According to r²SCAN+U, MnFe2TcO6 in R3 has a crystallographic density D_x of 5.63 g cm⁻³.
At the PBE+D3(BJ) level, an ultrathin sheet of WMoTe4 in Cm (2L) shows a cleavage energy of 0.60 J m-2.
At the DFT-r2SCAN level, NaLiSiO3 in Cc shows a crystallographic density D_x of 2.64 g cm⁻³, a signed distance to the hull of all other phases (positive above) of 4 meV atom⁻¹ and a cohesion energy of 5.28 eV atom⁻¹.
At the DFT-r2SCAN level, infinite-layer CaCuO2 shows a crystallographic density D_x of 4.84 g cm⁻³ and a cohesion energy of 4.92 eV atom⁻¹.
At the AM05 level, GaAl3N4 in I-42m (ε_biax = -4.5% in the (100) plane, all other strains zero) (remark: doubtful) shows a CBM effective mass of 0.37 m_0.
At the PET-OMAD-S (machine-learned potential) level, cubic diamond (C) (ε_biax = +1.6% in the (001) plane, all other strains zero) shows an E_strained − E_unstrained of 9.564 meV atom⁻¹ and a ⟨σ_∥⟩ (tension positive) of 16.71 GPa.
At the DFT-r2SCAN level, TaNbS in P4/nmm shows a solar absorptivity of a planar surface of 41 %, a light transmittance τ_v of a layer of thickness 200 nm under daylight illumination of 0.0 %, a reflectance at 633 nm of 56 %, a −Re(ε)/Im(ε) at a wavelength of 633 nm of 0.18 and a reflectance contrast between polarisations at 633 nm of 13 points.
At the HSE06+D3 level, BiAuOSe in Cmme shows a calculated band-gap energy of 0.26 eV.
At the DFT-r2SCAN level, La2GdAs2 in P-3m1 shows a net magnetization of 0.00 μB per atom.
As measured, NaFeO2 (phase not stated) has a density of 4.05 g/cm³. At the DFT-PBE level, NaFeO2 in I-42d shows a crystallographic density D_x of 3.36 g cm⁻³, a signed distance to the hull of all other phases (positive above) of 11 meV atom⁻¹ and a cohesion energy of 4.58 eV atom⁻¹.
At the PBE+D3(BJ) level, an ultrathin sheet of WReS4 in Cm (1-layer-thick film) shows a cleavage energy of 0.58 J m-2.
At the DFT-PBEsol level, NaSbF6 in Fm-3m (at 6 GPa) (remark: without LO-TO splitting) shows a top zone-centre optical mode of 698 cm-1.
According to DFT-r2SCAN, IrPdSi2 in Pmn21 (+3% biaxial strain in the (001) plane) has a mean atomic volume of 15.0 Å3/atom.
According to PBEsol0, AgCuIn2Se2S2 in P-4 (ε_biax = +1.6% in the (100) plane, all other strains zero) has a calculated band-gap energy of 1.52 eV.
According to DFT-r2SCAN, Li2ZnB2 in R-3m has a net magnetization of 0.00 μB per atom.
According to HSE06@PBE, Bi3SbS3Te3 in Cm has a calculated band-gap energy of 1.09 eV.
At the r²SCAN+U level, CoMn2MoO6 in R3 shows a FM stabilisation energy against the most favourable competing order of -29 meV per magnetic atom.
At the r²SCAN+U level, VMoF6 in P312 shows a maximum on-site magnetic moment of 1.77 Bohr magnetons, a saturation magnetic polarisation J_s of 0.58 T and a FM stabilisation energy against the most favourable competing order of 1.2 meV per magnetic atom.
According to PET-MAD-S 1.6 (machine-learned potential), TiRuGe in P4/nmm has a single-crystal elastic constant C44 of 68.13 GPa, a Hill-averaged Poisson ratio of 0.285, a speed of sound (longitudinal, polycrystalline) of 5.752 km/s, a v_t (polycrystal) of 3.154 km/s and a Debye temperature derived from elastic moduli of 414.2 K.
Experiment gives MgO (magnesia, Fm-3m) at ambient pressure a band gap of 7.8 eV. According to HSEsol, MgO in Fm-3m (at 12 GPa) has a calculated min. direct gap of 7.144 eV.
At the DFT-r2SCAN level, ThPuTe2 in Fm-3m (remark: the magnetic order is undecided) shows a maximum on-site magnetic moment of 5.57 Bohr magnetons and a saturation magnetic polarisation J_s of 0.00 T.
At the DFT-r2SCAN level, ZrNb5Ga2 in P-4m2 shows an E_form of -0.22 eV atom⁻¹.
At the DFT-r2SCAN level, NiRuSe4 in P2_1/c shows a max. AM spin splitting of 0.43 eV, an avg. altermagnetic splitting ΔE_avg of 0.081 eV and an energy of the lowest non-altermagnetic order relative to the lowest altermagnetic order of 22.0 meV per magnetic atom.
At the PET-OMAD-S+D3(BJ) (machine-learned potential) level, MgZnSe2 in P6_3mc shows a lowest Γ-point phonon frequency excluding acoustic modes (imaginary reported as negative) of 30.99 cm-1, an orientation-averaged phonon thermal conductivity at 300 K of 8.095 W/mK, a κ_L perpendicular to c at 300 K of 8.782 W/mK, a phonon thermal conductivity along the c-axis at 300 K of 6.720 W/mK and an average lattice thermal conductivity of the isotopically pure crystal at 300 K of 8.413 W/mK.